Simulation summary

At the HSE06 + SOC level, Sb4Se3 [R-3m] shows an undoped electrical conductivity over relaxation time at 300 K of 2.0 ×10¹⁸ per Ω m s, an undoped electrical conductivity over relaxation time at 600 K of 7.2 ×10¹⁸ per Ω m s and an undoped electrical conductivity over relaxation time at 900 K of 14 ×10¹⁸ per Ω m s.

At the r2SCAN+rVV10 level, RbPbPaS4 [Imma] shows a conduction-band effective mass of 5.60 mₑ.